First-principles data

According to rev-vdW-DF2, a (100)-oriented surface of ZrCo$_2$Si$_2$ (I4/mmm, tetragonal) (5.6 Å thick film) has a WF of 4.70 eV.